r2SCAN predicts that Cm$_4$SiS$_3$ (I4/mmm) has an energy above hull of 0.0 meV/atom, a cohesive energy of 5.41 eV/atom, a states at Fermi level of 0.38 per eV per atom, an unenhanced Sommerfeld coefficient of 1.06 ×10⁻⁴ k_B/K per atom, a density of 9.85 g/cm³ and a net moment of 0.00 μB per formula unit.
PBEsol+DMFT gives CoPtGeSi (Pmc21) an electronic heat capacity coefficient γ of 2.608 mJ/(mol K²).
r2SCAN gives Fe–Co–B–P amorphous alloy (51 at.% Fe, 12 at.% Co, 26 at.% B and 11 at.% P) (remark: a learned potential made the glass) a vibrational entropy at 300 K of 2.75 k_B per atom and a zero-point energy of 55.2 meV/atom.
r2SCAN predicts that intermetallic Ca$_2$Cu$_2$Ga (C2/c) has an energy above hull of 12 meV/atom, a cohesive energy of 3.24 eV/atom, a states at Fermi level of 0.57 per eV per atom, an unenhanced Sommerfeld coefficient of 6.65 mJ/(mol K²) and a density of 4.49 g/cm³.
r²SCAN+U gives Cs$_2$FeO$_4$ (cesium ferrate) (Pnma) a vibrational entropy (50 K) of 44.8 J/(mol K), a vibrational entropy (100 K) of 100.8 J/(mol K), a vibrational entropy (200 K) of 178.5 J/(mol K), a vibrational entropy (298 K) of 231.7 J/(mol K), a vibrational entropy (600 K) of 338.8 J/(mol K) and a vibrational entropy (1000 K) of 423.5 J/(mol K).
r2SCAN gives aluminum germanide (Al$_6$Ge$_5$) (R$\bar{3}$c) a vibrational entropy (50 K) of 31 J/(mol K), a vibrational entropy (100 K) of 101 J/(mol K), a vibrational entropy (200 K) of 232 J/(mol K), a vibrational entropy (298 K) of 328 J/(mol K), a vibrational entropy (600 K) of 510 J/(mol K) and a vibrational entropy (1000 K) of 648 J/(mol K).
r2SCAN gives intermetallic Y$_2$PtCu$_3$Al$_4$ (P$\bar{4}$m2) an energy above hull of 66 meV/atom, a cohesive energy of 4.63 eV/atom, a states at Fermi level of 0.44 per eV per atom, an unenhanced Sommerfeld coefficient of 10.4 mJ/(mol K²), a density of 6.43 g/cm³ and a formation energy with spin-orbit coupling of -0.630 eV/atom.
r2SCAN predicts that intermetallic Ga$_5$Sn$_2$ (C2/m) has an energy above hull of 114 meV/atom, a cohesive energy of 2.85 eV/atom, a states at Fermi level of 0.37 per eV per atom, an unenhanced Sommerfeld coefficient of 6.09 mJ/(mol K²), a density of 6.39 g/cm³ and a formation energy with spin-orbit coupling of 0.116 eV/atom.
r²SCAN+rVV10 gives a-Ge–Sb–Te–Se (17 at.% Ge, 51 at.% Sb, 6 at.% Te and 26 at.% Se) (remark: a learned potential made the glass) a vibrational entropy at 300 K of 5.41 k_B per atom and a zero-point energy of 21.5 meV/atom.
r2SCAN predicts that CaRu$_2$CP (Cmcm) has an energy above hull of 28 meV/atom, a cohesive energy of 5.71 eV/atom, a states at Fermi level of 0.41 per eV per atom, an unenhanced Sommerfeld coefficient of 4.80 mJ/(mol K²) and a density of 6.46 g/cm³.
r²SCAN+U, quasi-harmonic to first order, at constant pressure, with the electrons' part, if any gives strontium manganese oxide (SrMn$_2$O$_3$) (Cmc2$_1$) a heat capacity at constant pressure at 300 K by r2SCAN+U of 126.6 J/(mol K).
r²SCAN+rVV10 gives ZnInAsTe (R3m) a vibrational entropy (50 K) of 26.0 J/(mol K), a vibrational entropy (100 K) of 64.4 J/(mol K), a vibrational entropy (200 K) of 121.6 J/(mol K), a vibrational entropy (298 K) of 158.8 J/(mol K), a vibrational entropy (600 K) of 226.8 J/(mol K) and a vibrational entropy (1000 K) of 277.6 J/(mol K).
PBEsol+DMFT gives Ni$_5$SbTe$_2$ (I4/mmm) an electronic heat capacity coefficient γ of 15.584 mJ/(mol K²).
r2SCAN gives intermetallic Fe$_2$NiRh$_9$ (P4/mmm) an energy above hull of 30 meV/atom, a cohesive energy of 5.30 eV/atom, a states at Fermi level of 0.96 per eV per atom, an unenhanced Sommerfeld coefficient of 27.1 mJ/(mol K²) and a density of 11.36 g/cm³.
PET-OMAD-S (machine-learned potential) predicts that intermetallic TaNbMo$_2$ (P4/mmm) has an entropy at 298.15 K of 127.88 J/(mol K).
r²SCAN+rVV10 gives Sc$_2$Te$_3$ (scandium(III) telluride) (R$\bar{3}$) an isochoric heat capacity (50 K) of 50.0 J/(mol K), an isochoric heat capacity (100 K) of 90.5 J/(mol K), an isochoric heat capacity (200 K) of 114.0 J/(mol K), an isochoric heat capacity (298 K) of 119.5 J/(mol K), an isochoric heat capacity (600 K) of 123.5 J/(mol K) and an isochoric heat capacity (1000 K) of 124.0 J/(mol K).